First-principles data

With r2SCAN+rVV10 shifted to the HSE06 gap, we obtain for RbGaAl2Br8 [R-3] a refractive index at 589 nm (across c) of 1.89 and a refractive index at 589 nm (along c) of 1.88.

Calculations on tetragonal LaAgTe2 [P-421m, No. 113] with r2SCAN+rVV10 shifted to the HSE06 gap yield a refractive index at 589 nm (across c) of 3.50 and a refractive index at 589 nm (along c) of 3.43.

Calculations on Cu2CdB2O6 [P21/c] with r2SCAN shifted to the HSE06 gap yield a refractive index at 589 nm (at 30° from a) of 1.72, a refractive index at 589 nm (at 34° from c) of 1.94 and a refractive index at 589 nm (along b) of 1.98.

Calculations on tetragonal RaLa2PtO5 [P4/mbm, No. 127] with r2SCAN shifted to the HSE06 gap yield a refractive index at 589 nm (across c) of 2.28 and a refractive index at 589 nm (along c) of 2.32.

Calculations on triclinic C12H6N2S3 [P-1, No. 2] with r2SCAN+rVV10 shifted to the HSE06 gap yield a refractive index at 589 nm (at 17° from a) of 1.73, a refractive index at 589 nm (at 49° from c) of 2.04 and a refractive index at 589 nm (at 41° from b) of 2.60.

With r2SCAN+rVV10 shifted to the HSE06 gap, we obtain for orthorhombic TlMnScSe3 [Cmcm, No. 63] a refractive index at 589 nm (along a) of 3.24, a refractive index at 589 nm (along b) of 3.08 and a refractive index at 589 nm (along c) of 3.35.

With r2SCAN+rVV10 shifted to the HSE06 gap, we obtain for monoclinic C4H4MnN8O2 [P21/c, No. 14] a refractive index at 589 nm (at 35° from a) of 1.79, a refractive index at 589 nm (along b) of 2.52 and a refractive index at 589 nm (at 45° from c) of 3.93.

In the lab, AgF (Fm-3m) shows a refractive index of 1.8 (at 589 nm). In the lab, AgF (phase not stated) shows a refractive index of 1.73 (extrapolated to infinite wavelength). Calculations on AgF [P-6m2] with r2SCAN shifted to the HSE06 gap yield a refractive index at 589 nm (across c) of 2.03 and a refractive index at 589 nm (along c) of 2.05.

With r2SCAN+U shifted to the HSE06 gap, we obtain for monoclinic Ti2V2O7 [C2/m, No. 12] a refractive index at 589 nm (perpendicular to the ab plane) of 2.15, a refractive index at 589 nm (along b) of 2.15 and a refractive index at 589 nm (along a) of 2.24.

With r2SCAN shifted to the HSE06 gap, we obtain for monoclinic Na3Y2PuS6 [C2/m, No. 12] a refractive index at 589 nm (nearly perpendicular to the ab plane) of 2.09, a refractive index at 589 nm (at 4° from a) of 2.26 and a refractive index at 589 nm (along b) of 2.26.

With r2SCAN+U shifted to the HSE06 gap, we obtain for orthorhombic SrV2O(PO4)2 [Pnma, No. 62] a refractive index at 589 nm (along a) of 1.83, a refractive index at 589 nm (along b) of 1.81 and a refractive index at 589 nm (along c) of 1.80.

With r2SCAN shifted to the HSE06 gap, we obtain for orthorhombic SrAl4S7 [Pmn21, No. 31] a refractive index at 589 nm (along a) of 2.20, a refractive index at 589 nm (along b) of 2.17 and a refractive index at 589 nm (along c) of 2.17.

With r2SCAN shifted to the HSE06 gap, we obtain for Bi3TiSbO9 [P21] a refractive index at 589 nm (at 8° from c) of 2.33, a refractive index at 589 nm (along b) of 2.34 and a refractive index at 589 nm (nearly perpendicular to the bc plane) of 2.37.

Calculations on triclinic BaAsF5 [P-1, No. 2] with r2SCAN shifted to the HSE06 gap yield a refractive index at 589 nm (at 15° from a) of 1.56, a refractive index at 589 nm (at 26° from b) of 1.61 and a refractive index at 589 nm (at 24° from c) of 1.64.

Calculations on rhombohedral SrZnSbI [R-3m, No. 166] with r2SCAN+rVV10 shifted to the HSE06 gap yield a refractive index at 589 nm (across c) of 3.11 and a refractive index at 589 nm (along c) of 2.90.

Calculations on monoclinic C4H12Cl3CuN2 [C2/c, No. 15] with r2SCAN+rVV10 shifted to the HSE06 gap yield a refractive index at 589 nm (at 46° from c) of 1.67, a refractive index at 589 nm (at 40° from a) of 1.71 and a refractive index at 589 nm (along b) of 1.73.